compound & space group & case & theory & maximum host-atom displacement [Å] \\
\hline
trigonal MoZnInF$_6$ (molybdenum zinc indium fluoride) & P312 & neutral interstitial hydrogen atom, simulation box of 27 atoms & DFT (PBEsol) & 1.538 \\
Rb2OsF2Cl4 & C2/m & neutral F interstitial, 36-atom cell & r2SCAN meta-GGA & 1.422 \\